DFT results

DFT-r2SCAN gives SrPt2S3 (space group No. 92) a mean Bader basin volume (Sr) of 21.3 Å³, a mean Bader basin volume (Pt) of 22.8 Å³ and a mean Bader basin volume (S) of 23.9 Å³. DFT-r2SCAN gives Li2AgP2O7 (space group C2/c) a mean Bader basin volume (Li) of 3.2 Å³, a mean Bader basin volume (Ag) of 18.6 Å³, a mean Bader basin volume (P) of 2.9 Å³ and a mean Bader basin volume (O) of 17.4 Å³. r2SCAN+U gives YCu3O4 (space group No. 223) a mean Bader basin volume (Y) of 11.9 Å³, a mean Bader basin volume (Cu) of 10.7 Å³ and a mean Bader basin volume (O) of 11.1 Å³. DFT-r2SCAN predicts that Sc2Zn3Ge (space group No. 69) has a mean Bader basin volume (Sc) of 11.9 Å³, a mean Bader basin volume (Zn) of 18.3 Å³ and a mean Bader basin volume (Ge) of 23.8 Å³. DFT-r2SCAN gives CaCu2In3 (space group No. 191) a mean Bader basin volume (Ca) of 16.0 Å³, a mean Bader basin volume (Cu) of 17.9 Å³ and a mean Bader basin volume (In) of 25.0 Å³. DFT-r2SCAN gives ordered Ba0.5Sr0.5AgSeF (space group No. 99) a mean Bader basin volume (Ag) of 19.9 Å³, a mean Bader basin volume (Ba) of 24.2 Å³, a mean Bader basin volume (Sr) of 17.9 Å³, a mean Bader basin volume (Se) of 29.8 Å³ and a mean Bader basin volume (F) of 14.6 Å³. r2SCAN+U predicts that SrCo2O4 (space group P21/m) has a mean Bader basin volume (Sr) of 16.4 Å³, a mean Bader basin volume (Co) of 7.2 Å³ and a mean Bader basin volume (O) of 11.6 Å³. r2SCAN+rVV10 predicts that scandium sesquitelluride (space group No. 71) has a mean Bader basin volume (Sc) of 11.8 Å³ and a mean Bader basin volume (Te) of 42.1 Å³.